Calculated properties

| Formula | Space group | Case | Theory | Remark | Result | experiment |
|---|---|---|---|---|---|---|
| D022 tantalum trialuminide | - | - | EAM (force field) | - | lowest zone-center optical phonon frequency (negative if imaginary) 111.5 cm⁻¹ | - |
| Y2InN3 | P-3m1 | - | PET-OMat-S (machine-learned potential) | - | lowest zone-center optical phonon frequency (negative if imaginary) 93.79 cm⁻¹ | - |
| MgZnO2 | R3m | - | LDA | - | lowest zone-center optical phonon frequency (negative if imaginary) 112.4 cm⁻¹ | - |
| D022 titanium trialuminide | - | pressurized to 6 GPa | PET-OMat-S (machine-learned potential) | - | lowest zone-center optical phonon frequency (negative if imaginary) 220.1 cm⁻¹ | - |
| W3Re | P4_2/mmc | - | MACE-MPA-0 (machine-learned potential) | - | lowest zone-center optical phonon frequency (negative if imaginary) 51.18 cm⁻¹ | - |
| delafossite copper gallium oxide | R-3m | - | PET-OMAD-S (machine-learned potential) | - | lowest zone-center optical phonon frequency (negative if imaginary) 121.2 cm⁻¹; lattice thermal conductivity at room temperature, averaged over x, y and z 16.09 W/m-K; in-plane (⊥ c) lattice thermal conductivity at room temperature 13.02 W/m-K; c-axis lattice thermal conductivity at room temperature 22.23 W/m-K; κl,avg (300 K, no isotope scattering) 16.30 W/m-K | - |
| PbGaSiH | P3m1 | - | PBEsol | - | lowest zone-center optical phonon frequency (negative if imaginary) -31.62 cm⁻¹ | - |
| niccolite (nickel arsenide) | - | pressurized to 10 GPa | PBEsol | - | lowest zone-center optical phonon frequency (negative if imaginary) 136.7 cm⁻¹ | - |
| NiRuCu2 | I4/mmm | - | PBEsol | - | lowest zone-center optical phonon frequency (negative if imaginary) 171.2 cm⁻¹ | - |
| B2AsSb | P-4m2 | - | PBEsol | - | lowest zone-center optical phonon frequency (negative if imaginary) 153.4 cm⁻¹; lattice thermal conductivity at room temperature, averaged over x, y and z 294.8 W/m-K; in-plane (⊥ c) lattice thermal conductivity at room temperature 340.5 W/m-K; c-axis lattice thermal conductivity at room temperature 203.4 W/m-K; κl,avg (300 K, no isotope scattering) 386.5 W/m-K | - |
| AuPd2AgSn2 | P-3m1 | - | PBEsol | - | lowest zone-center optical phonon frequency (negative if imaginary) 38.39 cm⁻¹; phonon-induced electrical resistivity parallel to the basal plane at room temperature 19.39 μΩ·cm; phonon-limited resistivity along the c axis at room temperature 36.05 μΩ·cm; electron-phonon coupling constant λ 0.608; 300 K electron mean free path 6.446 nm | - |
| LaCu2 | P6/mmm | pressurized to 10 GPa | optB88-vdW | - | lowest zone-center optical phonon frequency (negative if imaginary) 138.8 cm⁻¹ | - |
| hcp hafnium | P6_3/mmc | pressurized to 6 GPa | PBE | - | lowest zone-center optical phonon frequency (negative if imaginary) 85.10 cm⁻¹ | - |
| tetragonal barium peroxide | I4/mmm | +2.4% biaxial (001) strain at constant perpendicular cell length | vdW-DF2 | - | lowest zone-center optical phonon frequency (negative if imaginary) 40.87 cm⁻¹ | - |
| AlB2-type magnesium diboride | P6/mmm | -2.4% biaxial (11-20) strain at constant perpendicular cell length | PET-OMat-S (machine-learned potential) | - | lowest zone-center optical phonon frequency (negative if imaginary) 344.3 cm⁻¹ | - |
| Sc3InN4 | I4/mmm | - | PBEsol | doubtful | lowest zone-center optical phonon frequency (negative if imaginary) 169.1 cm⁻¹; Grüneisen parameter at room temperature 1.882 | - |
| antifluorite Li2S | Fm-3m | +3% biaxial strain in the (110) plane, other dimensions held | PBEsol | - | lowest zone-center optical phonon frequency (negative if imaginary) 283.9 cm⁻¹ | - |
| BAsO4 (boron arsenate) | I-4 | cell parameters taken from BPO4 | PBEsol | - | lowest zone-center optical phonon frequency (negative if imaginary) 226.4 cm⁻¹ | - |
| TaSiC2 | R-3m | - | PBEsol | - | lowest zone-center optical phonon frequency (negative if imaginary) 160.1 cm⁻¹; phonon-induced electrical resistivity parallel to the basal plane at room temperature 18.23 μΩ·cm; phonon-limited resistivity along the c axis at room temperature 14.32 μΩ·cm; electron-phonon coupling constant λ 0.507; 300 K electron mean free path 6.988 nm | - |
| fluorite-type nickel disilicide | - | shear strain of +4.5% between the [001] and [110] directions | PET-OMAD-S (machine-learned potential) | - | lowest zone-center optical phonon frequency (negative if imaginary) 294.0 cm⁻¹ | - |
| AlB2-type ZrB2 | P6/mmm | -2.4% biaxial strain in the (11-20) plane, other dimensions held | PBEsol | - | lowest zone-center optical phonon frequency (negative if imaginary) 484.6 cm⁻¹; electron-phonon coupling constant λ 0.108; 300 K electron mean free path 59.60 nm | - |
| rhombohedral BaTiO3 | R3m | +0.5% biaxial strain in the (0001) plane | PBEsol | - | lowest zone-center optical phonon frequency (negative if imaginary) 163.3 cm⁻¹ | - |
| WTiC | Cmmm | - | PET-MAD-S 1.6 (machine-learned potential) | - | lowest zone-center optical phonon frequency (negative if imaginary) -59.33 cm⁻¹ | - |
| BeSnS2 | P-4m2 | - | PET-OMat-S (machine-learned potential) | - | lowest zone-center optical phonon frequency (negative if imaginary) 104.8 cm⁻¹ | - |
| HfTiWC2 | R3m | - | MACE-MPA-0 (machine-learned potential) | - | lowest zone-center optical phonon frequency (negative if imaginary) 80.36 cm⁻¹ | - |
| cubic barium fluoride | - | under uniaxial strain of +1.5% in the [110] direction | PBEsol | - | lowest zone-center optical phonon frequency (negative if imaginary) 174.8 cm⁻¹; lattice thermal conductivity at room temperature, averaged over x, y and z 5.724 W/m-K; κl,avg (300 K, no isotope scattering) 5.736 W/m-K | unstrained BaF2 (fluorite, Fm-3m): thermal conductivity = 0.11 W/(cm K), or 11 W/(m K) (single crystal, 323 K) |
| Sn3SiO8 | P2 | - | rigid-ion Morse (force field) | - | lowest zone-center optical phonon frequency (negative if imaginary) 146.2 cm⁻¹ | - |
| MgCuP | P6_3/mmc | - | PET-OMat-S (machine-learned potential) | - | lowest zone-center optical phonon frequency (negative if imaginary) 71.24 cm⁻¹ | - |
| Ru2IrNi | P3m1 | - | r2SCAN | - | lowest zone-center optical phonon frequency (negative if imaginary) 107.2 cm⁻¹ | - |
| TaW7 | Im-3m | - | PBEsol | - | lowest zone-center optical phonon frequency (negative if imaginary) 140.2 cm⁻¹; 300 K electron mean free path 23.25 nm | - |
| InGaP2 | P4/mmm | - | PBEsol | - | lowest zone-center optical phonon frequency (negative if imaginary) 44.62 cm⁻¹ | - |
| TaNbMoC2 | R3m | - | r2SCAN | - | lowest zone-center optical phonon frequency (negative if imaginary) 105.8 cm⁻¹ | - |